DFT results

r2SCAN gives SrAuGa2Sn (space group #44) a calculated VBM–CBM gap of 0.00 eV.